r2SCAN+rVV10 gives SrGdCuTeSe2 [Cmcm, orthorhombic] an electric field gradient (EFG) Vzz at strontium nuclei of -3.14 ×10²¹ V/m², a η of the EFG at Sr of 0.33, a size of the Sr NMR quadrupolar coupling CQ of 23.2 MHz, a highest ν_NQR(Sr) of 3.83 MHz, an electric field gradient (EFG) Vzz at gadolinium nuclei of 3.51 ×10²¹ V/m² and a η of the EFG at Gd of 0.86. HSE06 + SOC predicts that electron carriers in TaVO5 [Pnma, orthorhombic] has a peak τ-scaled power factor σS²/τ at 300 K of 4.7 ×10¹⁰ W/(m K² s), a peak τ-scaled power factor σS²/τ at 600 K of 13 ×10¹⁰ W/(m K² s) and a peak τ-scaled power factor σS²/τ at 900 K of 21 ×10¹⁰ W/(m K² s). Boltzmann equation in r2SCAN+rVV10 predicts that sulvanite Cu3NbTe4 [P-43m, cubic] has a ratio of maximum to minimum directional lattice thermal conductivity at 300 K from the Boltzmann transport equation with the r2SCAN functional of 1.00, a lowest directional κL at 300 K (r2SCAN, phonon BTE) of 5.68 W/mK, an average frequency-normalised phonon broadening at 300 K from r2SCAN including dispersion interactions of 1.0 % and a lattice thermal conductivity (κxx + κyy + κzz)/3 at 300 K (r2SCAN, BTE) of 5.68 W/mK. r²SCAN gives La5Sc4In4 [I4/m, tetragonal] a net magnetization of 0.20 T and an electron spin polarisation at εF of 67 %. r²SCAN predicts that Cs4RbReO6 [C2/m, monoclinic] has a per-atom electron population of the occupied Cs(5p) states of 5.9, an occupied Cs 5p band centre relative to the VBM of -7.82 eV, a per-atom electron population of the occupied Rb(4p) states of 6.0, an occupied Rb 4p band centre relative to the VBM of -10.72 eV, a per-atom electron population of the occupied Re(5d) states of 3.9 and an occupied Re 5d band centre relative to the VBM of -4.10 eV. PBEsol predicts that ordered LaP0.5Sb0.5 [P4/mmm, tetragonal] has an a of 4.406 Å, a lattice parameter c of 6.238 Å, a crystallographic density Dx of 5.905 g/cm³ and an average distance from each atom to its closest neighbor of 3.115 Å. r2SCAN+U gives Mn3Fe2Ge3O12 [Ia-3d, cubic] a formation energy of -1.91 eV atom⁻¹. r2SCAN+U gives CsPuSnI6 [P312, trigonal] a V/N of 54.1 Å³/atom. r2SCAN+rVV10 gives Sn-119 Moessbauer spectrometry of Na2AgSnCl6 [R3, rhombohedral] a chemical isomer shift of tin relative to SnO2 or CaSnO3 of 2.93 mm/s, a quadrupole splitting (QS) at the Sn site of 0.02 mm/s, an electric field gradient (EFG) Vzz at tin nuclei of -0.20 ×10²¹ V/m² and a η of the EFG at Sn of 0.00. r²SCAN predicts that K2Zn(SeO4)2·6H2O [P21/c] has a per-atom electron population of the occupied K(3p) states of 6.0, an occupied K 3p band centre relative to the VBM of -10.90 eV, a per-atom electron population of the occupied Zn(3d) states of 10, an occupied Zn 3d band centre relative to the VBM of -3.19 eV, a per-atom electron population of the occupied H(1s) states of 0.4 and an occupied H 1s band centre relative to the VBM of -6.63 eV. r2SCAN + SOC predicts that Rb3Zr2P5S18 [Cc, monoclinic] has a spin splitting of the valence band of 0.00 meV and a conduction band spin-splitting energy of 0.00 meV. r2SCAN+rVV10 gives SrMgSe2 [R-3m, rhombohedral] a minimum magnesium–selenium bond distance d_min of 2.80 Å and a minimum strontium–selenium bond distance d_min of 3.06 Å. HSE06 predicts that TlLa(SO4)2 [R-3m, rhombohedral] has a calculated smallest valence-to-conduction band separation at the same k-point of 6.80 eV, a calculated band gap in the presence of spin-orbit coupling of 6.55 eV and a calculated min. direct gap (incl. SOC) of 6.58 eV. r²SCAN gives YZrAl2 [Pmmm, orthorhombic] a lightness (L*) of 77, a CIELAB red-green coordinate a* of 1, a CIELAB b* of 1 and a C* (CIELAB color) of 2. LDA gives AsSe5F [P1, triclinic] a mh* (harmonic average over directions) of 0.669 m₀. r2SCAN with HSE06 band edges predicts that N on the Se site in ordered Cd0.125Zn0.875Se [F-43m, cubic] (site 16e at 0.87 0.87 0.87, in the growth that favours it most) has a charge-state 0 formation energy (EF at the VB maximum) of 2.95 eV and a charge-state -1 formation energy (EF at the VB maximum) of 3.07 eV.